Computed values

Within r²SCAN with HSE06 band edges, a native O interstitial (O<sub>i</sub>) in BaSbO<sub>4</sub>B (No. 62) (at the chemical potential limit most favorable to the defect) (remark: further charges may be stable) is found to have an E<sub>form</sub> (E<sub>F</sub> at midgap) of 1.44 eV.
A native S interstitial (S<sub>i</sub>) in La<sub>3</sub>SbS<sub>6</sub> (No. 36) (at the chemical potential limit most favorable to the defect) was studied in r²SCAN+rVV10 with HSE06 band edges (remark: further charges may be stable), where its E<sub>form</sub> (E<sub>F</sub> at midgap) equals 0.55 eV.
A substitutional F impurity at the S site (FS) in NaRbS (No. 129) (at the chemical potential limit most favorable to the defect) was studied in r²SCAN+rVV10 with HSE06 band edges, where its E<sub>form</sub> (E<sub>F</sub> at midgap) equals 0.12 eV.
Within r²SCAN with HSE06 band edges, a substitutional N impurity at the S site (NS) in In<sub>2</sub>GeS<sub>4</sub> (No. 62) (4c site (0.09, 0.25, 0.45), most favorable growth conditions for this defect) is found to have an E<sub>form</sub> (E<sub>F</sub> at midgap) of 2.30 eV.
A vacancy on the Mg sublattice (VMg) in huanzalaite (magnesium wolframate) (at the chemical potential limit most favorable to the defect) was studied in r²SCAN with HSE06 band edges (remark: further charges may be stable), where its E<sub>form</sub> (E<sub>F</sub> at midgap) equals 2.05 eV.
Within r²SCAN+rVV10 with HSE06 band edges, a substitutional Se impurity at the As site (SeAs) in GeSi<sub>2</sub>As<sub>3</sub> (No. 12) (4i, frac. coords. 0.04 0 0.33, growth conditions minimizing the defect's E<sub>form</sub>) is found to have an E<sub>form</sub> (E<sub>F</sub> at midgap) of 0.85 eV.
A vacancy on the O sublattice (VO) in In<sub>3</sub>P<sub>2</sub>O<sub>8</sub> (No. 220) (site 48e, (x, y, z) = (0.04, 0.38, 0.13), μ limit with the lowest defect E<sub>form</sub>) was studied in r²SCAN with HSE06 band edges (remark: further charges may be stable; From another starting structure this defect rearranged the whole cell, so a lower form exists, its energies are upper limits, and its levels may be wrong), where its E<sub>form</sub> (E<sub>F</sub> at midgap) equals 1.11 eV.
Within r²SCAN with HSE06 band edges, Ga vacancy in AgZn2GaSe4 (I-42m) (in the growth that favours it most) (remark: further charges may be stable) is found to have an E<sub>form</sub> (E<sub>F</sub> at midgap) of 1.79 eV.
Within r²SCAN+rVV10 with HSE06 band edges, a substitutional Ce impurity at the Cd site (CeCd) in ordered Cd<sub>0.75</sub>Zn<sub>0.25</sub>Te (No. 121) (under growth conditions most conducive to the defect, on the 2a site at (0, 0, 0)) (remark: further charges may be stable) is found to have an E<sub>form</sub> (E<sub>F</sub> at midgap) of 1.39 eV.
Within r²SCAN+rVV10 with HSE06 band edges, a substitutional N impurity at the Te site (NTe) in ordered ZnTe<sub>0.5</sub>Se<sub>0.5</sub> (No. 115) (at the chemical potential limit most favorable to the defect) is found to have an E<sub>form</sub> (E<sub>F</sub> at midgap) of 1.47 eV.
Within r²SCAN with HSE06 band edges, an interstitial H atom (H<sub>i</sub>) in niobium iron antimonide half-Heusler (at the chemical potential limit most favorable to the defect) is found to have an E<sub>form</sub> (E<sub>F</sub> at midgap) of 1.24 eV.
Within r²SCAN with HSE06 band edges, a vacancy on the Ag sublattice (VAg) in silver gallium germanium sulfide (No. 82) (at the chemical potential limit most favorable to the defect) (remark: further charges may be stable) is found to have an E<sub>form</sub> (E<sub>F</sub> at midgap) of 0.01 eV.